{"formula": "As2SSe2", "sg": "R-3m", "case": "+2.4% uniaxial strain along [11-20]", "xc": "vdW-DF-C09", "mean electron effective mass [electron masses]": 0.13}
{"formula": "Sr3Sc2O5Te", "sg": "P4/mmm", "xc": "DFT-PBEsol", "mean electron effective mass [electron masses]": 0.46}
{"formula": "Cs2PtCl2Br2", "sg": "Pmm2", "xc": "rev-vdW-DF2", "remark": "doubtful", "mean electron effective mass [electron masses]": 0.90}
{"formula": "Ra2GdSbO6", "sg": "Fm-3m", "xc": "DFT-r2SCAN", "mean electron effective mass [electron masses]": 0.35}